Crystal, Space group, Theory, Remark, Result
ZnGa2Te3Se, "P1, No. 1", r²SCAN, signs depend on the cell's orientation, d12 (SHG) -5.58 pm/V; d31 (SHG) 4.75 pm/V; d23 (SHG) -4.64 pm/V; d33 (SHG) -0.07 pm/V
Ag2In2TeS3, "C2, No. 5", r²SCAN, signs depend on the cell's orientation, d23 (SHG) 35.9 pm/V; d14 (SHG) 23.6 pm/V; d22 (SHG) 16.5 pm/V; d16 (SHG) 3.94 pm/V
YBi(PO4)2, "I-4m2, No. 119", r²SCAN, signs depend on the cell's orientation, d31 (SHG) -0.24 pm/V
Ta2Ru3Sn2, "R3m, No. 160", r²SCAN, signs depend on the cell's orientation, d33 (SHG) 230 pm/V; d31 (SHG) -56.4 pm/V; d22 (SHG) 15.1 pm/V
Cu2ZnSiS4, Pc, r²SCAN, signs depend on the cell's orientation, d32 (SHG) -12.6 pm/V; d31 (SHG) 9.55 pm/V; d11 (SHG) -7.05 pm/V; d33 (SHG) 2.80 pm/V; d13 (SHG) -1.54 pm/V; d12 (SHG) -0.09 pm/V
Sr6Bi2O11, P1, r²SCAN, signs depend on the cell's orientation, d23 (SHG) -2.33 pm/V; d13 (SHG) -1.79 pm/V; d14 (SHG) 1.49 pm/V; d11 (SHG) 1.47 pm/V; d12 (SHG) -1.03 pm/V; d22 (SHG) 0.55 pm/V
TeS, P1, r²SCAN, signs depend on the cell's orientation, d11 (SHG) 279 pm/V; d12 (SHG) -140 pm/V; d22 (SHG) -72.9 pm/V; d13 (SHG) 65.4 pm/V; d14 (SHG) 26.7 pm/V; d16 (SHG) -18.5 pm/V
ZnGa2TeSe3, "P1, No. 1", r²SCAN, signs depend on the cell's orientation, d33 (SHG) -3.72 pm/V; d31 (SHG) 1.51 pm/V; d16 (SHG) 1.31 pm/V; d22 (SHG) 0.99 pm/V